First-principles data

Ge(001)/ZrGe interface
functional: r²SCAN
interface energy: 1.41 J/m²

Fm-3m Rh2P(100) on P4mm BaTiO3(100)
functional: r2SCAN+rVV10 with HSE06 band edges
remark: this method failed a lab check: a barrier's change between two metals on one substrate
electron barrier: 0.816 eV
hole barrier: 2.47 eV

SnTe2 (tin ditelluride) (I-42d)
functional: r2SCAN+rVV10 shifted to the HSE06 gap
calculated onset above band gap: 0.67 eV
onset of direct absorption at 10 per μm: 1.85 eV
direct absorption at 589 nm: 36 per μm
efficiency of an ideal solar cell 0.5 μm thick by direct absorption: 15.4 %

ZnSc6S4 (C2/m)
functional: r²SCAN
energy of formation: -1.55 eV per atom

Al5N3O3 (Pmm2), at 300 kelvin
functional: r²SCAN
median speed (heat carriers along the best direction): 4.6 km/s
median lifetime (heat carriers along the best direction): 20 ps

La2Mo2O7 (Pnnm)
functional: r2SCAN+U
nearest neighbours (Mo–O): 1.98 Å
nearest neighbours (La–O): 2.34 Å

tetragonal Zr9S2(110)/cubic CaF2(110) interface
functional: r2SCAN+rVV10
remark: this method failed a lab check: work of separation
work of separation: 1.21 J/m²

Se2Te (C2)
functional: r2SCAN+D4
density: 5.36 g/cm³
energy above competing phases: -4 meV/atom